Computed values

AsHfKO₅ (C2/c, #15) was studied in r²SCAN shifted to the HSE06 gap, where its refractive index at long wavelengths equals 1.78, its electronic permittivity equals 3.16, its refractive index at 589 nm equals 1.80, its birefringence at long wavelengths equals 0.117, its birefringence at 589 nm equals 0.127 and its Abbe number equals 47.
Within r²SCAN+rVV10 shifted to the HSE06 gap, C₁₁H₁₀CuN₄O₅ (P1̄, #2) is found to have a refractive index at long wavelengths of 1.77, an electronic permittivity of 3.14, a refractive index at 589 nm of 1.81, a birefringence at long wavelengths of 0.443, a birefringence at 589 nm of 0.483 and a Abbe number of 27.
Br₃H₃SSn (Pmc2₁, #26) was studied in r²SCAN+rVV10 shifted to the HSE06 gap, where its refractive index at long wavelengths equals 2.32, its electronic permittivity equals 5.40, its refractive index at 589 nm equals 2.62, its birefringence at long wavelengths equals 0.248, its birefringence at 589 nm equals 0.290 and its onset of direct absorption at 1 per μm equals 1.45 eV.
Cd₂Cl₇CsLi₂ (I4/mmm, #139) was studied in r²SCAN+rVV10 shifted to the HSE06 gap, where its refractive index at long wavelengths equals 1.79, its electronic permittivity equals 3.21, its refractive index at 589 nm equals 1.82, its birefringence at long wavelengths equals 0.001, its birefringence at 589 nm equals 0.002 and its Abbe number equals 35.